Calculated properties

Au3Ti2 (C2/m, monoclinic) by DFT (r2SCAN) (remark: another spin order may be lower) -> net magnetic moment 2.22 μB per formula unit
Co3PdPt (Imm2, orthorhombic) by DFT (r2SCAN) (remark: another spin order may be lower) -> net moment per formula unit 6.39 μB
LuKSe2 (R-3m, rhombohedral) by hybrid DFT (HSE06) -> net moment per formula unit 0.00 μB
AmBiCaSrO6 (P-1, triclinic) by DFT (r2SCAN) -> net moment per formula unit 0.00 μB